Ag4CdFe2HfO8 in C2/m by r2SCAN meta-GGA → unit cell volume 437.8 Å³, number of formula units Z 2
AlNbO₄ in No. 119 by MACE-MPA-0 (machine-learned potential) → unit-cell volume 143.7 Å³, number of formula units Z 2
TiSi in No. 65 by r2SCAN meta-GGA → volume of the conventional unit cell (4 atoms) 57.70 Å³, volume per atom 14.43 Å³
Ba₉Cd₄Sb₈Te in No. 26 by r2SCAN+rVV10 → volume of the unit cell (44 atoms) 1637 Å³
TiPt₆Cu₅ in No. 65 by r2SCAN meta-GGA → cell volume 329.3 Å³, number of formula units Z 2
In₄Te₂SeS in No. 6 by PBE+D3(BJ) → unit cell volume 252.4 Å³, number of formula units Z 1
ScAg₂CoF₇ in No. 74 by PBE+U → volume of the unit cell (Z = 4) 646.8 Å³
NdMg₂Si₂ in No. 123 by DFT (PBE) → unit cell volume (5 atoms) 105.3 Å³, volume per atom 21.07 Å³
Ba₅Nb₄O₁₅ in No. 164 by vdW-DF3-opt2 → unit cell volume (24 atoms) 342.5 Å³, volume per atom 14.27 Å³
Pb₂LiCuS₂F₂ in No. 115 by SevenNet-0 (machine-learned potential) → volume of the unit cell 138.2 Å³, number of formula units Z 1
H₄PbAsCl₃ in No. 146 by r2SCAN meta-GGA → volume of the unit cell (hexagonal axes, Z = 3) 550.9 Å³
TiAuAl in No. 216 by MACE-MPA-0 (machine-learned potential) → volume of the unit cell 227.6 Å³, number of formula units Z 4, volume per atom 18.97 Å³
Sr₃As₂O₆ in No. 166 by r2SCAN meta-GGA → cell volume (hexagonal axes) 523.7 Å³, number of atoms in the cell 33
Sm₁₆AsS₁₅ in No. 47 by r2SCAN meta-GGA → cell volume 733.8 Å³, number of formula units Z 1
Al₃Pt₂ in No. 164 by HSE06 hybrid DFT → volume of the unit cell (5 atoms) 79.53 Å³, volume per atom 15.91 Å³
Nb₅Cr₂ in No. 166 by DFT (PBEsol) → volume of the unit cell (hexagonal axes, Z = 3) 329.1 Å³
Sc4InN2S in P-6m2 by LAK → unit cell volume (8 atoms) 130.8 Å³
Ta₃SbO₈F₄ in No. 69 by DFT (PBEsol) → cell volume 956.4 Å³, number of formula units Z 4
WAsI in No. 187 by rev-vdW-DF2 → cell volume V 129.1 Å³, number of atoms in the cell 6, volume per atom 21.52 Å³
Hf7Cu10 in Cmce by r2SCAN meta-GGA → unit-cell volume 1064 Å³, number of atoms in the cell 68
BaNiAl in P213 by r2SCAN meta-GGA → unit cell volume (Z = 4) 304.7 Å³
Zn3Sb2 in Pn-3m by SevenNet-0 (machine-learned potential) → cell volume V 259.9 Å³, number of formula units Z 2
Sc₂HfIr₃ in No. 65 by r2SCAN meta-GGA → volume of the unit cell 202.7 Å³, number of atoms in the cell 12
MgPt₂Al in No. 123 by mBEEF → cell volume 58.22 Å³, number of formula units Z 1